Simulation summary

| Formula | Space group | Theory | Bulk modulus divided by modulus of rigidity | Longitudinal speed of sound [km s⁻¹] | Shear-wave speed c_s [km s⁻¹] | Debye-averaged speed of sound [km s⁻¹] | θ_D [K] | κ_L,min [W/(m K)] |
|---|---|---|---|---|---|---|---|---|
| niobium ruthenium arsenide (NbRuAs) | No. 216 | r2SCAN | 2.68 | 5.89 | 2.94 | 3.30 | 379 | 0.98 |